r2SCAN+rVV10 run on barium orthothiophosphate (P-3m1, trigonal) finished: shear elastic modulus = 22.0 GPa, modulus of elasticity = 55.7 GPa, Poisson's ratio σ = 0.27, crystal density = 3.68 g/cc, incompressibility K = 39.6 GPa, universal anisotropy index (5G_V/GR + KV/KR − 6) = 0.52
r2SCAN run on Zr6PdSn2 (P-62m, hexagonal) finished: shear elastic modulus = 54.7 GPa, modulus of elasticity = 142 GPa, Poisson's ratio σ = 0.30, crystal density = 7.44 g/cc, incompressibility K = 116 GPa, universal anisotropy index (5G_V/GR + KV/KR − 6) = 0.52